DFT results

When MoW$_2$TaTe$_8$ [Pmm2, no. 25] is calculated with r2SCAN+rVV10, the cell volume V is 313.7 Å³ and the number of atoms in the cell is 12.
When SnHf$_2$O$_6$ [P2/c, no. 13] is calculated with r²SCAN, the unit cell volume (36 atoms) is 411.1 Å³.
When AgBS$_2$ [I-42d, no. 122] is calculated with PET-OMat-S+D3(BJ) (machine-learned potential), the cell volume V (Z = 4) is 251.6 Å³.
We ran PW91 on GaScPAs [P3m1, no. 156] and found that its volume of the conventional unit cell (4 atoms) is 100.7 Å³ and its volume per atom is 25.17 Å³.